When the (100) surface of Cu2CdSiTe2Se2 in C2 is calculated with r2SCAN meta-GGA (remark: may be polar), the specific surface energy is 0.6 J m⁻².